Calculated properties

## tetragonal CaLa2AlO (P4/mmm, no. 123)
SCAN+rVV10 results
cell volume: 121.6 Å³
number of atoms in the cell: 5
volume per atom: 24.31 Å³

## monoclinic TaNbAs2Sb2 (Cm, no. 8)
PET-OMat-S (machine-learned potential) results
volume of the unit cell: 498.4 Å³
number of formula units Z: 4

## monoclinic PbHg2Zn3Se6 (Cm, no. 8)
PBE results
conventional cell volume: 666.4 Å³
number of atoms in the cell: 24

## orthorhombic PrErO3 (Pnma, no. 62)
r2SCAN results
unit cell volume (Z = 4): 293.6 Å³